DFT results

Cr3P2O8 (space group P21/c, monoclinic) was studied in r2SCAN+U, where its ΔEf equals -2.29 eV atom⁻¹.

SnZr3P (space group Cmcm, orthorhombic) was studied in r²SCAN, where its ΔEf equals -0.97 eV atom⁻¹.

Cu2BaTe2 (space group Pnma, orthorhombic) was studied in r2SCAN+rVV10, where its ΔEf equals -0.87 eV atom⁻¹.

Al3CuLa2CaGe2 (space group Amm2, orthorhombic) was studied in PET-OMat-S (machine-learned potential), where its ΔEf equals -0.58 eV atom⁻¹.

K3PaO4 (space group Cmmm) was studied in r²SCAN, where its ΔEf equals -2.66 eV atom⁻¹.

Zr2Co2Ag (space group P4/mbm) was studied in r²SCAN, where its ΔEf equals -0.13 eV atom⁻¹.

Y4N2STe2 (space group C2/m, monoclinic) was studied in PET-MAD-S 1.6 (machine-learned potential), where its ΔEf equals -2.00 eV atom⁻¹.

RbScTe2 (space group P63/mmc) was studied in DFT-LDA, where its ΔEf equals -1.27 eV atom⁻¹.

Within r²SCAN, Cu3SiTe3 (space group P-31m, trigonal) is found to have a ΔEf of -0.01 eV atom⁻¹.

Within DFT-LDA, a sheet of Na3Ga3Se4Te2 (remark: doubtful: it includes the strain energy of another functional's geometry) is found to have a ΔEf of -0.51 eV atom⁻¹.

Within r²SCAN, Ag2InGaO4 (space group P-3m1) is found to have a ΔEf of -1.28 eV atom⁻¹.

Within HSE, Ba4CaAg (space group P4/mmm) (remark: doubtful: it includes the strain energy of another functional's geometry) is found to have a ΔEf of -0.05 eV atom⁻¹.

RaCuSi2O6 (space group I4/mmm) was studied in r2SCAN+U, where its ΔEf equals -2.76 eV atom⁻¹.

Au2MgSr (space group P4/mmm, tetragonal) was studied in GGA-PBEsol, where its ΔEf equals -0.61 eV atom⁻¹.

Within r²SCAN, Au2AgSn (space group P4/mmm) is found to have a ΔEf of -0.04 eV atom⁻¹.

Within r²SCAN, AlW (space group P4/nmm, tetragonal) is found to have a ΔEf of -0.12 eV atom⁻¹.

MgZn2S2Te (space group Imm2) was studied in r²SCAN, where its ΔEf equals -0.98 eV atom⁻¹.

Within MS2, SrTi2Pt2 (space group I4/mmm) (remark: doubtful: it includes the strain energy of another functional's geometry) is found to have a ΔEf of -0.68 eV atom⁻¹.

Within r²SCAN, SrRhSi3 (space group I4mm) is found to have a ΔEf of -0.62 eV atom⁻¹.

Within r²SCAN, BiAuPd3 (space group P21/m, monoclinic) is found to have a ΔEf of -0.19 eV atom⁻¹.

Na2CaCd2Te4 (space group C2/m) was studied in MACE-MPA-0 (machine-learned potential), where its ΔEf equals -0.86 eV atom⁻¹.

Within HSE06+D3(BJ), MoNb3S8 (space group R3m, rhombohedral) is found to have a ΔEf of -1.21 eV atom⁻¹.

Within r²SCAN, Sm2SiO4Te (space group Pbcm, orthorhombic) is found to have a ΔEf of -3.18 eV atom⁻¹.

TiSi3C4 (space group Amm2, orthorhombic) was studied in r²SCAN, where its ΔEf equals -0.25 eV atom⁻¹.